DFT results

r2SCAN+rVV10 run on rhombohedral Zr7MnCs3Cl20 (No. 167) finished: elastic modulus c11 = 36.4 GPa, elastic modulus c12 = 12.6 GPa, elastic modulus c13 = 13.7 GPa, elastic modulus c33 = 43.2 GPa, elastic modulus c44 = 16.0 GPa, elastic modulus c14 = -2.3 GPa
r²SCAN run on Mg4Pd2Cu (R-3m) finished: ρ × λ (worst axis) = 11.7 ×10⁻¹⁶ Ω m²
r²SCAN run on Ba2Sr6Ir (Fm-3m) finished: formation energy from the elements = -0.12 eV per atom
r2SCAN+rVV10 run on triclinic C30H38S12 (No. 2) finished: C 2p orbital occupancy per atom = 3.1, H 1s orbital occupancy per atom = 0.7, mean energy of the filled hydrogen 1s states measured from the valence band edge = -6.41 eV, S 3p orbital occupancy per atom = 3.9, mean energy of the filled sulfur 3p states measured from the valence band edge = -4.85 eV